Crystal; Space group; System; Theory; Remark; Result
In1 Mn4 Zr1; F-43m, cubic; spins parallel; HSE06; -; computed bandgap energy 0.00 eV
Ag2 Ge1 Hg1 S4; I-42m, tetragonal; -; r2SCAN; -; maximum polar-mode LO frequency ωLO 385 cm⁻¹
LaYRu2Co2B4; C222; -0.75% uniaxial strain along [100]; r2SCAN; -; cell volume per atom 13.9 Å3/atom
chromium arsenide (CrAs); P6₃/mmc, hexagonal; (10-10)-oriented surface; r2SCAN; -; E_surf 1.39 J m-2
Ni2 Pd1 Zn3 Zr3; P-62m, hexagonal; -; r2SCAN; metallic, and in good metals electrons carry most of the heat; "B/G 2.84; compressional wave velocity 5.12 km/s; sound velocity vT (shear mode) 2.51 km/s; average acoustic velocity 2.82 km/s; Debye temperature θD 333 K; minimum lattice contribution to the thermal conductivity 0.89 W m⁻¹ K⁻¹"
KRaBiO4; I4mm; -; r2SCAN; -; "energy above the ground-state hull 0.0 meV/atom; E_coh 4.07 eV per atom; mass density 7.19 g/cm3; formation enthalpy with spin-orbit coupling -1.720 eV per atom"
Cu1 Ga2 Sc1; Pnma, orthorhombic; -; r2SCAN; -; "real part ε1 of the complex permittivity for 633 nm light 7.4; imaginary part of the dielectric function at 633 nm 33"
Bi2FeF8; C2/m; -; r2SCAN+U; -; "second-order elastic constant C44 26.0 GPa; second-order elastic constant C55 47.9 GPa; second-order elastic constant C66 12.8 GPa; second-order elastic constant C15 3.2 GPa; second-order elastic constant C25 33.7 GPa; second-order elastic constant C35 27.9 GPa"